First-principles data

crystal; space group; case; method; remark; result
dithorium oxide phosphate (Th2O(PO4)2); Cmce, no. 64; C substituting for O, 16g (0.17, 0.18, 0.42); HSE06; further charges may be stable; "(+4/+2) thermodynamic transition level above the valence band edge 1.75 eV; (+4/+2) thermodynamic transition level below the conduction band edge 5.20 eV; (+2/+1) thermodynamic transition level above the valence band edge 2.83 eV; (+2/+1) thermodynamic transition level below the conduction band edge 4.12 eV; (+1/0) thermodynamic transition level above the valence band edge 3.35 eV; (+1/0) thermodynamic transition level below the conduction band edge 3.60 eV"
sapphire (aluminum(III) oxide); -; Ca substituting for Al next to C substituting for Al; r²SCAN; "C_Al–Ca_Al(-4) has rearranged away from the named sites; the host may rearrange around C_Al–Ca_Al(-4); C_Al–Ca_Al(-4) may not be converged"; (−3/−4) thermodynamic transition level above the valence band edge 6.30 eV